DFT results

We ran r2SCAN meta-GGA on Al$_2$CaPt (space group Cmcm, no. 63) and found that its volume of the unit cell is 319.7 Å³ and its number of atoms in the cell is 16.
When Mo$_2$SSe$_7$Ta$_2$ (space group P3m1, no. 156) is calculated with rev-vdW-DF2, the volume of the unit cell is 251.8 Å³, the number of atoms in the cell is 12 and the volume per atom is 20.99 Å³.